Computed values

sodium barium gallium selenide NaBaGaSe3 (Pnma, #62); r²SCAN+rVV10; electron effective mass m* 0.62 m_e
HfAs2O7 (P2_1/c, #14), F at the O position, site 4e, (x, y, z) = (0.46, 0.07, 0.36), μ limit with the lowest defect E_form; r²SCAN with HSE06 band edges; formation energy with the Fermi level at midgap 1.15 eV